formula	symmetry	theory	result
Sn₂Pt₁₅Ta₂Tm	R-3m, #166	DFT (r2SCAN)	volume of the unit cell (hexagonal axes) 965.4 Å³; number of formula units Z 3; volume per atom 16.09 Å³
hexagonal lanthanum chloride	-	DFT (PBE)	conventional cell volume 218.3 Å³; number of formula units Z 2; volume per atom 27.29 Å³
Zn₃SSe₂	I-4m2, #119	revPBE+D3(BJ)	volume of the unit cell (12 atoms) 263.3 Å³
CaTa₂O₆ (calcium metatantalate)	P4₂/mnm, #136	DFT (r2SCAN)	volume of the conventional unit cell (Z = 2) 226.3 Å³
Rb₃PSe₄	I-43m, #217	DFT (r2SCAN)	unit cell volume (Z = 2) 560.0 Å³; volume per atom 35.00 Å³
antifluorite potassium oxide	-	DFT (PBE)	cell volume (Z = 4) 267.1 Å³; volume per atom 22.26 Å³
BaBF₅	Pmn2₁, #31	WC	volume of the unit cell (14 atoms) 185.2 Å³; volume per atom 13.23 Å³
Au₃Ag₅	Pmm2, #25	DFT (PBEsol)	unit-cell volume (8 atoms) 133.9 Å³
BaSc2FeO6	R-3	DFT (r2SCAN)	volume of the conventional unit cell (hexagonal axes, Z = 3) 397.6 Å³
Ga₂Cu₂S₃Se	Cm, #8	r2SCAN+rVV10	volume of the unit cell 294.2 Å³; number of atoms in the cell 16; volume per atom 18.39 Å³
AuSmSb₂	P4/nmm, #129	r2SCAN+rVV10	unit cell volume 196.6 Å³; number of atoms in the cell 8
cubic perovskite NbBaO₃	Pm-3m, #221	DFT (r2SCAN)	cell volume V 68.92 Å³; number of formula units Z 1; volume per atom 13.78 Å³
C14H18N2O5	P-1	r2SCAN+rVV10	cell volume (78 atoms) 655.2 Å³
Ga₇C	P-1, #2	DFT (r2SCAN)	unit cell volume (48 atoms) 872.6 Å³
ZnAgCd₂Ba	I4mm, #107	AM05	conventional cell volume 248.3 Å³; number of formula units Z 2; volume per atom 24.83 Å³
TcTiHf	I4mm, #107	DFT (r2SCAN)	unit cell volume (Z = 2) 105.1 Å³
Hf₃CeSi₄	Pm, #6	DFT (r2SCAN)	unit cell volume (8 atoms) 146.9 Å³
Ga₃MnLa₃	C2/m, #12	DFT (r2SCAN)	conventional cell volume (Z = 4) 723.8 Å³
olivine cadmium orthogermanate	-	r2SCAN+D4	unit cell volume 381.4 Å³; number of formula units Z 4
hexagonal FeInO₃	-	MACE-MPA-0 (machine-learned potential)	cell volume 124.3 Å³; number of formula units Z 2
WMo₃O₁₂	Im-3m, #229	CHGNet 0.3.0 (machine-learned potential)	conventional cell volume 456.8 Å³; number of formula units Z 2
Co₃FeMn₆	P4/nmm, #129	DFT (r2SCAN)	cell volume V (Z = 2) 252.8 Å³
AlSbO3	P21/c	hybrid DFT (HSE06)	conventional cell volume (20 atoms) 253.8 Å³
Al₂LiSc₃	P4/mmm, #123	vdW-DF3-opt1	volume of the conventional unit cell 116.2 Å³; number of formula units Z 1